Calculated properties

We ran HSE06 on KSmSe2 [R-3m] and found that its volume of the conventional unit cell (hexagonal axes, Z = 3) is 374.7 Å³.